formula & symmetry & method & result \\
\hline
BiRb$_{2}$KF$_{6}$ & R3 & r²SCAN & unit cell volume (hexagonal axes, Z = 3) 648.8 Å³ \\
InAgPdCu & F$\bar{4}$3m & GGA-PBE & unit cell volume (16 atoms) 264.9 Å³ \\
MnTe & I$\bar{4}$m2 & GGA-PBEsol & unit cell volume 117.1 Å³; number of formula units Z 2 \\
AcInRb$_{2}$Cl$_{6}$ & P2$_{1}$/c & r2SCAN+rVV10 & unit cell volume 693.8 Å³; number of atoms in the cell 20 \\